DFT-PBEsol gives Ta2CrFe (Fm-3m) (+2% biaxial strain in the (001) plane) (remark: without LO-TO splitting) a maximum zone-center phonon frequency (no LO-TO splitting) of 293 1/cm.
DFT (LDA) predicts that a neutral Ga vacancy (site 3 of 3) in Ga5AlP2Sb4 (P1) (24-atom cell, from the pure elements) (remark: doubtful: it includes the strain energy of another functional's geometry) has a formation energy of 2.60 eV.